Task: estimate the PBEsol result for tetragonal NiIn2 (I4/mcm).
Answer: cell volume 216.7 Å³ and number of formula units Z 4

Q: What does PET-OMAD-S (machine-learned potential) give for orthorhombic Sc6ZnHg2Al3 (Cmmm)?
A: The cell volume (Z = 2) is 466.3 Å³ and the volume per atom is 19.43 Å³.

Q: What does r2SCAN give for Ni2WSi (P3m1)?
A: The cell volume V is 142.0 Å³ and the number of formula units Z is 3.

Task: estimate the r2SCAN+rVV10 result for cubic zirconium tungstate (P213).
Answer: unit-cell volume (44 atoms) 774.8 Å³

Q: What does PBEsol give for trigonal Cd2ZnS3 (P3m1)?
A: The cell volume (6 atoms) is 137.3 Å³ and the volume per atom is 22.88 Å³.

Task: estimate the MACE-MPA-0 (machine-learned potential) result for triclinic Y4MnCuTi2O12 (P-1).
Answer: unit-cell volume (Z = 1) 239.4 Å³

Q: What does LDA give for W2Ir3Zn (P4/mmm)?
A: The unit-cell volume (6 atoms) is 84.40 Å³ and the volume per atom is 14.07 Å³.

Task: estimate the PBEsol+D3(BJ) result for hexagonal NaZnAs (P-6m2).
Answer: unit cell volume 63.27 Å³ and number of atoms in the cell 3

Q: What does r2SCAN give for cubic Al3CrZr24N32 (Pm-3m)?
A: The unit cell volume (Z = 1) is 730.8 Å³.

Task: estimate the HSE06 result for orthorhombic zirconium orthogermanate (Cmmm).
Answer: unit cell volume (12 atoms) 132.5 Å³

Q: What does MACE-MPA-0+D3(BJ) (machine-learned potential) give for orthorhombic YGaO3 (Pcca)?
A: The unit-cell volume is 256.3 Å³, the number of atoms in the cell is 20 and the volume per atom is 12.82 Å³.

Task: estimate the LDA result for hexagonal ZrNi2Sn (P63/mmc).
Answer: conventional cell volume (Z = 2) 121.4 Å³

Task: estimate the PBEsol result for trigonal Cu6Br2FI3 (P31m).
Answer: volume of the conventional unit cell 270.1 Å³ and number of formula units Z 1

Task: estimate the r2SCAN result for BaSi7P10 (P1).
Answer: unit cell volume 372.2 Å³, number of formula units Z 1 and volume per atom 20.68 Å³

Task: estimate the PET-OMat-S+D3(BJ) (machine-learned potential) result for In2GaAlAs4 (P-4m2).
Answer: volume of the unit cell 204.6 Å³ and number of formula units Z 1

Task: estimate the r2SCAN result for YIn5N6 (P31m).
Answer: unit cell volume (Z = 1) 191.9 Å³ and volume per atom 15.99 Å³